First-principles data

Compound & Symmetry & Method & Remark & Result \\
\hline
Sn2InNi9 & P-6m2, #187 & GGA-PBEsol & another spin order may be lower & net magnetic moment 3.41 μB per formula unit \\
KGaGe & P4/nmm & r²SCAN+rVV10 & - & magnetic moment 0.00 μB per formula unit \\